Calculated properties

Calculations on Y3BiO3 (C2/m) with HSE06 hybrid DFT yield a computed min. direct gap of 1.23 eV, a computed electronic band gap Eg with SOC included of 0.70 eV and a computed smallest direct gap including spin–orbit coupling (SOC) of 1.14 eV.

Calculations on Cr2SiO4 (Fddd) with HSE06 hybrid DFT yield a computed min. direct gap of 4.01 eV.